DFT results

| compound | symmetry | theory | result |
|---|---|---|---|
| PuBi3K3S8 | R-3m, #166 | r²SCAN+rVV10 | mean Bader basin volume (K) 21.5 Å³; mean Bader basin volume (Bi) 22.1 Å³; mean Bader basin volume (Pu) 18.9 Å³; mean Bader basin volume (S) 32.9 Å³ |
| Np2NiCsS4 | Cmcm, #63 | r2SCAN | mean Bader basin volume (Cs) 33.4 Å³; mean Bader basin volume (Ni) 13.4 Å³; mean Bader basin volume (Np) 21.2 Å³; mean Bader basin volume (S) 27.5 Å³ |
| ordered SrNi2Sn1.5Ge0.5 | P-4m2, #115 | r2SCAN | mean Bader basin volume (Sr) 18.3 Å³; mean Bader basin volume (Ni) 17.3 Å³; mean Bader basin volume (Sn) 24.3 Å³; mean Bader basin volume (Ge) 21.1 Å³ |
| CaLa2PdPt2Sn3 | Amm2 | r2SCAN | mean Bader basin volume (Ca) 13.7 Å³; mean Bader basin volume (La) 21.3 Å³; mean Bader basin volume (Pd) 21.9 Å³; mean Bader basin volume (Pt) 28.6 Å³; mean Bader basin volume (Sn) 24.9 Å³ |
| CuAlHfS4 | Imma | r2SCAN | mean Bader basin volume (Cu) 14.1 Å³; mean Bader basin volume (Al) 4.8 Å³; mean Bader basin volume (Hf) 12.0 Å³; mean Bader basin volume (S) 25.2 Å³ |
| MgNaCl3 | R-3, #148 | r2SCAN | mean Bader basin volume (Na) 9.3 Å³; mean Bader basin volume (Mg) 5.6 Å³; mean Bader basin volume (Cl) 32.8 Å³ |
| C10H11NO2 | P2_1, #4 | r²SCAN+rVV10 | mean Bader basin volume (C) 8.4 Å³; mean Bader basin volume (H) 6.2 Å³; mean Bader basin volume (O) 15.5 Å³; mean Bader basin volume (N) 22.8 Å³ |
| TiNpAcO6 | P312, #149 | r²SCAN+U | mean Bader basin volume (Ac) 23.0 Å³; mean Bader basin volume (Np) 15.2 Å³; mean Bader basin volume (Ti) 6.9 Å³; mean Bader basin volume (O) 15.4 Å³ |